With HSE06, we obtain for AuAsS (P2₁/m, monoclinic) a calculated min. direct gap of 0.75 eV.
With evGW0, we obtain for NaInTe₂ (I4/mcm, tetragonal) (on the r2SCAN+rVV10 structure) a calculated min. direct gap of 2.00 eV.
With HSE06, we obtain for MgGa2GeN4 (I-42m) a calculated min. direct gap of 3.45 eV, a calculated band gap including spin-orbit coupling of 3.44 eV, a ρ of 5.27 g/cm³ and a formation energy with respect to competing phases of 26 meV/atom.
With HSE06, we obtain for ordered Ba₀.₅Ca₀.₅Se (R3̄m, rhombohedral) a calculated min. direct gap of 3.31 eV, a calculated band gap including spin-orbit coupling of 2.57 eV and a calculated spin-orbit-corrected direct band-gap energy of 3.21 eV.
With r2SCAN+rVV10, we obtain for Pb2CuUSe5 (Cmc21) a calculated min. direct gap of 0.45 eV and a calculated band gap including spin-orbit coupling of 0.26 eV.
With HSE06, we obtain for calcium imide (R3m, rhombohedral) a calculated min. direct gap of 3.96 eV.
With HSE06, we obtain for C₂H₁₀Br₂N₄OS₂ (P2/c, monoclinic) a calculated min. direct gap of 4.50 eV and a calculated band gap including spin-orbit coupling of 4.39 eV.
With LC-ωPBE, we obtain for Li₂WO₃(TeO₃) (P2₁/c, monoclinic) (on the r2SCAN structure) a calculated min. direct gap of 10.20 eV.